Computed values

With r²SCAN, we obtain for the (010) facet of double perovskite IrNd2NaO6 (outermost layer O, subsurface O and Nd, from the bulk band edges) (remark: 4f levels left out) a surface electron affinity χ of 3.98 eV.
With GGA-PBEsol, we obtain for the (010) facet of Bi2Te2Se [P2_1/m] (slab thickness = 8.7 Å) (remark: doubtful: the cells may differ in a second way, such as a distortion that only some of them made, so their differences needn't come from the stated change) a surface electron affinity χ of 4.73 eV.
Calculations on the (100) surface of C12H8Ag2N4 [C2/c] (ending in half a plane of Ag over N, from the bulk band edges) with HSE yield a surface electron affinity χ of 2.86 eV.
With r²SCAN+D3(BJ), we obtain for a freestanding sheet of Sn2ZrSSe5 [Cm] (number of layers: 2) a surface electron affinity χ of 5.61 eV.
Calculations on the (001) surface of ZnSb2F12 [P-1] (ending in F over F, F and Sb, from the bulk band edges) with r²SCAN+rVV10 yield a surface electron affinity χ of 6.17 eV.
With HISS, we obtain for the (11-20) facet of Zr2N2Te [P6_3/mmc] (slab thickness = 3.7 Å) a surface electron affinity χ of 4.32 eV.
With vdW-DF-cx, we obtain for the (110) surface of HfTiSe4 [Imma] (10.3 Å film) a surface electron affinity χ of 5.17 eV.
With HSE, we obtain for the (010) facet of barium divanadate (Ba2V2O7) [P-1] (outermost layer O, subsurface O, O, O and BaO, from the bulk band edges) a surface electron affinity χ of 2.96 eV.
Calculations on the (100) facet of U3SrK4O12 [Im-3m] (outermost layer a half-occupied layer of K4O2, subsurface O, from the bulk band edges) with HSE yield a surface electron affinity χ of 1.01 eV.
With r²SCAN, we obtain for the (10-14) surface of BaZr(BO3)2 [R-3c] (ending in O over B, O, O and BaZr, from the bulk band edges) a surface electron affinity χ of 2.34 eV.
With r²SCAN, we obtain for the (100) facet of Sb3O4Cl [P2/c] (outermost layer a half-occupied layer of Cl, subsurface Sb, from the bulk band edges) a surface electron affinity χ of 3.65 eV.
Calculations on the (100) facet of beta-strontium hafnium sulfide (outermost layer 2 S, subsurface Sr, from the bulk band edges) with r²SCAN yield a surface electron affinity χ of 4.58 eV.